Q: What does r²SCAN+U+rVV10 give for NH4V3O7 [P-1]?
A: The C45 is 1.6 GPa, the C46 is 0.6 GPa and the C56 is -5.3 GPa.

Q: What does r2SCAN give for AuPdRhLa2 [P21/m]?
A: The N(E_F) with SOC is 0.70 per eV per atom.

Q: What does HSE06 give for Na3PO2S2 [Pbca]?
A: The calculated energy gap is 4.65 eV.

Q: What does r²SCAN+rVV10 give for PaTmSe4 [C2/m] (remark: 4f levels left out)?
A: The energy above the convex hull is 22 meV per atom and the theoretical density is 6.71 g cm⁻³.

Q: What does r2SCAN give for Pb3Zr6C2O [P63/mcm]?
A: The E_form is -1.00 eV per atom.

Task: estimate the r²SCAN with HSE06 band edges result for Y on Ba's site in BaPd(SO4)2 [C2/m] (in the growth that favours it most).
Answer: energy of defect formation with the Fermi level at the gap centre 1.41 eV

Q: What does r2SCAN give for SnTiY2O7 [Imma]?
A: The electron effective mass m* is 2.30 m_e.

Task: estimate the r2SCAN result for BaZnTe2O7 [Ama2] (at 600 K).
Answer: percentage ratio of third-order to harmonic forces under classical thermal sampling 20, Γ_4ph as a percentage of Γ_total for heat-carrying phonons 17 and off-diagonal contribution to lattice thermal conductivity in percent 29